## Nb$_{2}$MoReS$_{8}$ (Pmm2)
rev-vdW-DF2 results
volume of the conventional unit cell (Z = 1): 219.1 Å³
volume per atom: 18.26 Å³

## ZrCrN$_{2}$ (P$\bar{6}$)
rev-vdW-DF2 results
cell volume: 129.5 Å³
number of atoms in the cell: 12
volume per atom: 10.79 Å³

## Mn3NbO8 (C2/m)
HSE06 results
cell volume V (24 atoms): 242.4 Å³

## CoAu$_{2}$AgSn$_{4}$ (P2/m)
MACE-MPA-0 (machine-learned potential) results
unit cell volume (Z = 1): 175.4 Å³

## MnFe$_{2}$Pd (P4mm)
r2SCAN results
volume of the unit cell (8 atoms): 107.3 Å³

## Ga$_{3}$Ti$_{8}$N$_{6}$ (P$\bar{6}$m2)
r2SCAN results
cell volume V (Z = 1): 197.5 Å³

## K2TiO3 (Cmcm)
r²SCAN+rVV10 results
unit cell volume: 373.7 Å³
number of formula units Z: 4

## NiCu$_{2}$Al$_{5}$ (Pmm2)
PET-OMat-S (machine-learned potential) results
unit cell volume: 111.8 Å³
number of formula units Z: 1

## FeCoB (P4/mbm)
r2SCAN results
unit-cell volume (12 atoms): 106.4 Å³
volume per atom: 8.870 Å³

## rhombohedral elemental antimony
PBE+D3(BJ) results
cell volume (hexagonal axes, 6 atoms): 182.8 Å³
volume per atom: 30.47 Å³

## Ta$_{4}$SbC$_{2}$As (P$\bar{6}$m2)
rev-vdW-DF2 results
volume of the conventional unit cell: 120.6 Å³
number of formula units Z: 1
volume per atom: 15.07 Å³

## Rb$_{2}$PdAuO$_{4}$ (Amm2)
r2SCAN results
unit cell volume (16 atoms): 343.2 Å³
volume per atom: 21.45 Å³